Calculated properties

- Cu2CdSiTe2S2 (Fmm2): r²SCAN volume of the conventional unit cell 745.6 Å³, number of formula units Z 4, volume per atom 23.30 Å³
- SmRhZn (Pnma): r²SCAN volume of the conventional unit cell (12 atoms) 231.5 Å³
- K2TaNbO6 (P4/mmm): PBE volume of the conventional unit cell (10 atoms) 130.5 Å³
- PtBe3 (I4/mmm): r²SCAN volume of the conventional unit cell 79.52 Å³, number of atoms in the cell 8
- Eu4As2O (I4/mmm): r2SCAN+rVV10 volume of the conventional unit cell (14 atoms) 351.3 Å³
- C4H11NO2S (Pmn21): HSE06+D3 (remark: doubtful: two programs disagree under rVV10) volume of the conventional unit cell 323.4 Å³, number of atoms in the cell 38, volume per atom 8.509 Å³
- TiV(PO4)3 (R3c): r²SCAN volume of the conventional unit cell (hexagonal axes) 1337 Å³, number of formula units Z 6
- CaMoO3 (Pnma): HSE06 volume of the conventional unit cell 236.4 Å³, number of atoms in the cell 20
- ordered InAs0.5P0.5 (P-4m2): PET-OMat-S+D3(BJ) (machine-learned potential) volume of the conventional unit cell 108.2 Å³, number of atoms in the cell 4
- Ca2CuGe2 (C2/m): r2SCAN+rVV10 volume of the conventional unit cell (Z = 4) 418.8 Å³
- TiGe2O6 (C2/c): r2SCAN+U volume of the conventional unit cell 463.3 Å³, number of atoms in the cell 36
- InGa3O6 (R3): SevenNet-0 (machine-learned potential) volume of the conventional unit cell (hexagonal axes) 323.8 Å³, number of formula units Z 3